First-principles data

1. SrMnSb2 in P4/nmm, (101) surface, 12.2 Å film: mBEEF (remark: not the ground state) WF 4.3 eV
2. NaCa3IrO6 in R-3c: r2SCAN average Bader volume of Na 7.5 Å³, average Bader volume of Ca 11.7 Å³, average Bader volume of Ir 10.9 Å³, average Bader volume of O 13.9 Å³
3. Zn20Co2Zr in Fd-3m: r2SCAN zirconium 4d density of states at the Fermi energy per eV per zirconium atom 0.78, cobalt 3d density of states at the Fermi energy per eV per cobalt atom 0.90, zinc 3d density of states at the Fermi energy per eV per zinc atom 0.006
4. WV2Ge6 in C222: r2SCAN ΔH_f 0.0 eV/atom
5. CoBaF4 in Cc: r2SCAN+U C11 145 GPa, C12 40.3 GPa, C13 66.7 GPa, C22 73.7 GPa, C23 36.0 GPa, C33 85.8 GPa
6. TiLaTeO6 in P312: r2SCAN lanthanum 5d density of states at the Fermi energy per eV per lanthanum atom 0.070, lanthanum 4f density of states at the Fermi energy per eV per lanthanum atom 0.021, titanium 3d density of states at the Fermi energy per eV per titanium atom 0.45, tellurium 5s density of states at the Fermi energy per eV per tellurium atom 0.38, tellurium 5p density of states at the Fermi energy per eV per tellurium atom 0.004, oxygen 2p density of states at the Fermi energy per eV per oxygen atom 0.099
7. CrPd2Au in P4/mmm: PBEsol mean density of states in a window of roughly ±0.4 eV centred on E_F 0.909 states/eV per atom, spin polarization ratio near the Fermi energy 74.60 %, largest local spin magnetic moment μ_spin 3.163 μB
8. Ti3Zn3N in Fd-3m: r2SCAN Ti 3d electron count per atom (filled states) 2.9, occupied Ti 3d band center relative to the Fermi level -1.84 eV, Zn 3d electron count per atom (filled states) 9.9, occupied Zn 3d band center relative to the Fermi level -7.57 eV, N 2p electron count per atom (filled states) 4.2, occupied N 2p band center relative to the Fermi level -5.03 eV
9. AlYSe3 in Pm: r2SCAN+rVV10 C44 19.7 GPa, C55 13.5 GPa, C66 12.2 GPa, C15 4.2 GPa, C25 0.0 GPa, C35 4.5 GPa
10. ordered La3Ga0.5Al0.5 in I4/mmm: r2SCAN rigidity modulus 16.8 GPa, Young's modulus (Y) 43.2 GPa, transverse contraction ratio 0.29, density 5.84 g/cc, bulk modulus 33.7 GPa, elastic anisotropy index Aᵁ 2.7
11. half-Heusler HfRhSb in F-43m: r2SCAN rms vibrational amplitude of hafnium along a single axis at T = 0 K 0.029 Å, rms vibrational amplitude of rhodium along a single axis at T = 0 K 0.033 Å, rms vibrational amplitude of antimony along a single axis at T = 0 K 0.032 Å
12. ScSbSe3 in R3m, T/K = 300: r2SCAN+rVV10 κ_L,a 3.9 W/(m K), phonon thermal conductivity along b 3.9 W/(m K), lattice thermal conductivity along the c axis 1.4 W/(m K)